Simulation summary

| formula | symmetry | theory | result |
|---|---|---|---|
| BiPt7Sb2 | I4/mmm | DFT (r2SCAN) | nearest neighbours (Pt–Sb) 2.67 Å; nearest neighbours (Pt–Bi) 2.81 Å |
| C2H8N5O3P | P21/c | r²SCAN+rVV10 | nearest neighbours (H–N) 1.01 Å; nearest neighbours (H–O) 1.02 Å; nearest neighbours (C–N) 1.31 Å; nearest neighbours (H–P) 1.40 Å; nearest neighbours (P–O) 1.51 Å |
| Y7Ir2Bi2 | Imm2 | DFT (r2SCAN) | nearest neighbours (Y–Ir) 2.87 Å; nearest neighbours (Y–Bi) 3.14 Å |
| CuCaO2 | Cmmm | r²SCAN+U | nearest neighbours (Cu–O) 1.87 Å; nearest neighbours (Ca–O) 2.32 Å |
| NpK2GeS4 | P2/m | r²SCAN+rVV10 | nearest neighbours (Np–S) 2.66 Å; nearest neighbours (Ge–S) 2.74 Å; nearest neighbours (K–S) 3.13 Å |
| Ag3KBr6 | Cmmm | r²SCAN+rVV10 | nearest neighbours (Ag–Br) 2.56 Å; nearest neighbours (K–Br) 3.29 Å |
| Sn4AgPd3Ca2 | P-4m2 | DFT (r2SCAN) | nearest neighbours (Pd–Sn) 2.60 Å; nearest neighbours (Ag–Sn) 2.71 Å; nearest neighbours (Ca–Sn) 3.44 Å |
| Bi3Eu4 | I-43d | r²SCAN+rVV10 | nearest neighbours (Eu–Bi) 3.28 Å |
| ZnAu2Sc3 | P-3m1 | DFT (r2SCAN) | nearest neighbours (Sc–Au) 2.77 Å; nearest neighbours (Sc–Zn) 2.89 Å |
| Ni5ZnAl2 | Cmmm | DFT (r2SCAN) | nearest neighbours (Ni–Zn) 2.42 Å; nearest neighbours (Ni–Al) 2.44 Å; nearest neighbours (Ni–Ni) 2.48 Å |
| Al8Ni | I4/mmm | DFT (r2SCAN) | nearest neighbours (Al–Al) 2.66 Å; nearest neighbours (Ni–Al) 2.70 Å |
| CuPd3La4 | Pmm2 | DFT (r2SCAN) | nearest neighbours (Pd–Cu) 2.87 Å; nearest neighbours (Pd–Pd) 3.04 Å; nearest neighbours (La–Pd) 3.07 Å |
| Cu2Ca2Ge | C2/c | DFT (r2SCAN) | nearest neighbours (Cu–Ge) 2.56 Å; nearest neighbours (Ca–Cu) 2.95 Å |
| Ga3PuB4O12 | C2 | DFT (r2SCAN) | nearest neighbours (B–O) 1.36 Å; nearest neighbours (Ga–O) 1.92 Å; nearest neighbours (Pu–O) 2.37 Å |
| PuAu2Na2Se4 | C2/m | DFT (r2SCAN) | nearest neighbours (Au–Se) 2.53 Å; nearest neighbours (Pu–Se) 2.88 Å; nearest neighbours (Na–Au) 3.05 Å |
| ScY3Ba3Te8 | R-3m | r²SCAN+rVV10 | nearest neighbours (Sc–Te) 3.03 Å; nearest neighbours (Y–Te) 3.08 Å; nearest neighbours (Ba–Te) 3.41 Å |
| Ce3Re2N6 | I4/mmm | DFT (r2SCAN) | nearest neighbours (Re–N) 1.96 Å; nearest neighbours (Ce–N) 2.21 Å |
| Ga4Sc2Y | Immm | DFT (r2SCAN) | nearest neighbours (Ga–Ga) 2.44 Å; nearest neighbours (Sc–Ga) 2.83 Å; nearest neighbours (Y–Ga) 3.11 Å |
| Zr3NbO | Pm-3m | DFT (r2SCAN) | nearest neighbours (Zr–O) 2.24 Å; nearest neighbours (Zr–Nb) 3.17 Å |
| AuNi4La | F-43m | DFT (r2SCAN) | nearest neighbours (Ni–Ni) 2.48 Å; nearest neighbours (La–Ni) 2.94 Å; nearest neighbours (Ni–Au) 2.94 Å |
| MgTl3Rb3Cl8 | R-3m | r²SCAN+rVV10 | nearest neighbours (Mg–Cl) 2.55 Å; nearest neighbours (Tl–Cl) 3.16 Å; nearest neighbours (Rb–Cl) 3.19 Å |
| FrK2Ga9 | I-4m2 | DFT (r2SCAN) | nearest neighbours (Ga–Ga) 2.44 Å; nearest neighbours (Fr–Ga) 3.66 Å; nearest neighbours (K–Ga) 3.67 Å |
| SnSrBa2O | Imma | r²SCAN+rVV10 | nearest neighbours (Sr–O) 2.62 Å; nearest neighbours (Ba–O) 2.70 Å; nearest neighbours (Sr–Sn) 3.60 Å |
| PuNaRb2O4 | P2/m | r²SCAN+U | nearest neighbours (Pu–O) 1.97 Å; nearest neighbours (Na–O) 2.42 Å; nearest neighbours (Rb–O) 2.77 Å |
| Ni6Sc3Ge2 | Im-3m | DFT (r2SCAN) | nearest neighbours (Ni–Ge) 2.38 Å; nearest neighbours (Sc–Ni) 2.66 Å |
| Tl2PbBr4 | Pbam | r²SCAN+rVV10 | nearest neighbours (Pb–Br) 2.99 Å; nearest neighbours (Tl–Br) 3.27 Å |
| NbK2Br6 | I4/mmm | r²SCAN+rVV10 | nearest neighbours (Nb–Br) 2.52 Å; nearest neighbours (K–Br) 3.62 Å |
| La6Ge2AsTe3 | C2/m | r²SCAN+rVV10 | nearest neighbours (La–Ge) 3.04 Å; nearest neighbours (La–As) 3.08 Å; nearest neighbours (La–Te) 3.29 Å |
| C14 WBe2 | P63/mmc | DFT (r2SCAN) | nearest neighbours (Be–Be) 2.17 Å; nearest neighbours (W–Be) 2.60 Å |
| LiSbAt4 | C2/m | r²SCAN+rVV10 | nearest neighbours (Li–At) 3.05 Å; nearest neighbours (Sb–At) 3.09 Å |
| ZrMg14Y | P-6m2 | DFT (r2SCAN) | nearest neighbours (Mg–Mg) 3.12 Å; nearest neighbours (Mg–Zr) 3.12 Å; nearest neighbours (Y–Mg) 3.22 Å |
| PdBaTe | P-6m2 | r²SCAN+rVV10 | nearest neighbours (Pd–Te) 2.71 Å; nearest neighbours (Ba–Pd) 3.52 Å; nearest neighbours (Ba–Te) 3.52 Å |